monoclinic Rb$_2$Li$_2$GeS$_4$ [C2/c, no. 15]
functional: HSE06
calculated least direct gap: 3.83 eV
calculated band gap with spin-orbit coupling: 3.83 eV

monoclinic La-Mg-In compound LaMg$_{11}$In [C2/m, no. 12]
functional: r2SCAN
states at the Fermi level per eV per atom of its element (La 5d): 1.07
states at the Fermi level per eV per atom of its element (La 4f): 0.098
states at the Fermi level per eV per atom of its element (In 5s): 0.049
states at the Fermi level per eV per atom of its element (In 5p): 0.40

CaLa2Bi3 [Immm]
functional: r2SCAN+rVV10
volume: 36 Å³/atom

monoclinic Cm$_3$Re$_2$O$_{10}$ [C2/m, no. 12]
functional: r2SCAN shifted to the HSE06 gap
refractive index at long wavelengths: 2.64
electronic permittivity: 6.99
refractive index at 589 nm: 2.45
birefringence at long wavelengths: 0.427
birefringence at 589 nm: 0.478
onset of direct absorption at 1 per μm: 1.36 eV

Sc4Co2Cd2In3 [P2/m]
functional: r2SCAN
density: 6.44 g/cm³
energy above competing phases: 35 meV/atom
cohesive energy: 3.54 eV/atom
states at Fermi level: 0.57 per eV per atom

monoclinic rhodium oxide (Rh$_4$O$_3$) [P2/c, no. 13]
functional: r2SCAN
energy of formation: -0.5 eV/atom

V$_3$Sb/Si (111)
functional: r2SCAN
interface energy: 0.68 J/m²

triclinic (C$_4$H$_6$O$_4$)(CH$_4$N$_2$S)$_2$ [P$\bar{1}$, no. 2]
functional: r2SCAN+rVV10
electron mass (at 11° from [111]): 2.2 m_e
electron mass (at 2° from [11−1]): 8.1 m_e

monoclinic CaMnSe$_2$O$_8$ [C2/m, no. 12], cell parameters taken from CaMnS$_2$O$_8$
functional: HSE06
largest spin moment on one atom: 4.403 μB

a-O$_{0.625}$Al$_{0.25}$Hf$_{0.125}$, Sn substitutional on Hf (Sn$_\text{Hf}$), site average
functional: HSE06
remark: this method failed its lab check; a learned potential made the glass
transition level above valence band (0/-1): 4.31 eV
transition level below conduction band (0/-1): 1.42 eV
transition level above valence band (-1/-2): 3.58 eV
transition level below conduction band (-1/-2): 2.15 eV
transition level above valence band (0/-2): 3.94 eV
transition level below conduction band (0/-2): 1.79 eV

β-gallium sesquioxide [C2/m, no. 12], C–In defect pair (C$_\text{O}$–In$_\text{Ga}$)
functional: HSE06
remark: C_O–In_Ga(+4) may not be converged
transition level above valence band (+4/+3): 2.08 eV
transition level below conduction band (+4/+3): 2.10 eV

triclinic La$_2$Mo$_2$O$_9$ (lanthanum dimolybdate) [P1, no. 1]
functional: r2SCAN
mean Bader charge (La): 2.27 e
mean Bader charge (Mo): 2.76 e
mean Bader charge (O): -1.12 e

B19 MoRh [Pmma], +3% shear strain between [100] and [001]
functional: HSE06
lowest optical phonon at the zone centre (negative if imaginary): 130.2 cm⁻¹

cubic Bi$_{12}$SiO$_{20}$ (bismuth silicon oxide) [I23, no. 197]
functional: r2SCAN
elastic constant (C11): 131 GPa
elastic constant (C12): 31.0 GPa
elastic constant (C44): 22.9 GPa
lab value: C11 = 129.8 GPa (cubic, single crystal, 298 K), C12 = 29.7 GPa (cubic, single crystal, 298 K), C44 = 25 GPa (cubic, single crystal)

SrAl2O4 [P21]
functional: r2SCAN
band gap's slope at 300 K (by thermal expansion): -0.14 meV/K
band gap's zero point shift (by thermal expansion): -47 meV
band gap's shift at 300 K (by thermal expansion): -74 meV

hexagonal potassium lutetium oxide (KLuO$_2$) [P6$_3$/mmc, no. 194]
functional: B3PW91
calculated band gap: 5.7 eV

monoclinic Ti-Pd-Zn compound Ti$_3$Pd$_4$Zn$_2$ [C2/m, no. 12]
functional: r2SCAN
interband ε2 (3 eV): 16
interband ε2 (5 eV): 9.2

rhombohedral Pt-Cu compound Pt$_2$Cu$_3$ [R$\bar{3}$m, no. 166]
functional: r2SCAN
interband ε2 (0.5 eV): 40
interband ε2 (0.75 eV): 78
interband ε2 (1 eV): 44
interband ε2 (1.25 eV): 28
interband ε2 (1.5 eV): 25
interband ε2 (2 eV): 15

ceria (ceric oxide) [Fm$\bar{3}$m, no. 225], under biaxial strain of +2% in the (001) plane, other dimensions fixed
functional: EV93
calculated band gap: 1.8 eV
lab value: unstrained CeO2 (cubic, Fm-3m): band gap = 3.2 eV

CsPO2S [P-1], (010) surface, ending in S over Cs
functional: r2SCAN+rVV10
outer atoms move out from slab middle (S): 0.04 Å

Sn3Ge2Si3 [P3m1], at 2 GPa
functional: r2SCAN
remark: without LO-TO splitting
top optical phonon: 384 cm-1

orthorhombic Na$_2$NHSO$_3$ [Pccn, no. 56]
functional: r2SCAN
volume: 12 Å³/atom

La3Y5Se8 [R-3m]
functional: r2SCAN+rVV10
field gradient Vzz (La): -1.28 ×10²¹ V/m²
field gradient's asymmetry (La): 0.47
quadrupole coupling size (La): 6.36 MHz
highest NQR line (La): 1.33 MHz

orthorhombic ordered Ta$_{0.5}$Nb$_{0.5}$Ni$_2$Ir [Amm2, no. 38]
functional: r2SCAN
mean Bader basin volume (Ta): 12.2 Å³
mean Bader basin volume (Nb): 11.9 Å³
mean Bader basin volume (Ni): 11.6 Å³
mean Bader basin volume (Ir): 17.2 Å³

Na2ZrSnTe4 [P2/c]
functional: r2SCAN+rVV10
volume: 30 Å³/atom

amorphous Ti0.9Si0.1O2 on Si3Ge
functional: r2SCAN with hybrid band edges
remark: a learned potential made the glass; this method failed its lab check
hole barrier: 3.626 eV

monoclinic Mg-Ir-Ga compound Mg$_3$Ir$_2$Ga$_7$ [C2/c, no. 15]
functional: r2SCAN
energy of formation: -0.4 eV/atom

rhombohedral Ta$_3$MoS$_7$Se [R3m, no. 160], neutral S vacancy (V$_\text{S}$) (site 4 of 7), simulation box of 36 atoms
functional: r2SCAN+D3(BJ)
density of states within about 0.4 eV of the Fermi level: 0.427 states/eV per atom

AgCuHgGeSe4 [I-4]
functional: GW (G0W0@HSE06)
quasiparticle weight at valence top: 0.71
quasiparticle weight at conduction bottom: 0.74

beta-cadmium monouranate
functional: HSE06
calculated band gap: 3.9 eV

alpha-LiAlSiO$_4$ [R3, no. 146]
functional: r2SCAN
shear modulus: 50.7 GPa
Young's modulus: 130 GPa
Poisson ratio: 0.28
density: 2.67 g/cm³
hydrostatic bulk modulus: 98.6 GPa
universal anisotropy index: 0.31
lab value: LiAlSiO4 (eucryptite, R-3): density = 2.661 g/cm³ (X-ray)

tetragonal ZnCdGeSe$_4$ [I$\bar{4}$, no. 82]
functional: r2SCAN
mean electronic relative permittivity: 6.397
long-wavelength refractive index (mean over directions): 2.529